DFT results

r²SCAN+U run on Ti2Mn2LaSr3O12 [P1, No. 1] finished: second-order elastic constant C24 = 11.0 GPa, second-order elastic constant C25 = -8.5 GPa, second-order elastic constant C26 = -4.7 GPa, second-order elastic constant C34 = 14.7 GPa, second-order elastic constant C35 = -1.7 GPa, second-order elastic constant C36 = -1.3 GPa
r²SCAN run on In9Sr5 [R-3m, No. 166] finished: second-order elastic constant C11 = 70.8 GPa, second-order elastic constant C12 = 21.3 GPa, second-order elastic constant C13 = 21.2 GPa, second-order elastic constant C33 = 71.3 GPa, second-order elastic constant C44 = 18.6 GPa, second-order elastic constant C14 = 6.1 GPa
r²SCAN run on RuHfBa2O6 [Fm-3m, No. 225] finished: second-order elastic constant C11 = 323 GPa, second-order elastic constant C12 = 103 GPa, second-order elastic constant C44 = 82.5 GPa
r²SCAN+U run on W3V5O20 [P-1, No. 2] finished: second-order elastic constant C45 = -0.1 GPa, second-order elastic constant C46 = -0.6 GPa, second-order elastic constant C56 = 0.0 GPa